Computed values

| formula | symmetry | theory | net spin magnetization [T] |
|---|---|---|---|
| Pt2Ni5Co | C2/m | r2SCAN+SOC | 0.82 |
| NiPd6Zn | P4/mmm | r2SCAN+SOC | 0.22 |
| ZnNi9Zr2 | P4/mmm | r2SCAN+SOC | 0.10 |
| RhFeMn2 | I-4m2 | r2SCAN+SOC | 0.71 |